At the DFT-r2SCAN level, Re7Fe (Fm-3m) shows a N(E) within ~0.2 eV of E_F of 0.765 states/eV per atom, a degree of spin polarisation around E_F of -3.81 % and a maximum spin magnetic moment on a single atom of 2.261 Bohr magnetons.
At the DFT-r2SCAN level, VCoNiIr (Pmmm) shows a shortest Co–Ni bond length of 2.56 angstrom and a shortest V–Ir bond length of 2.56 angstrom.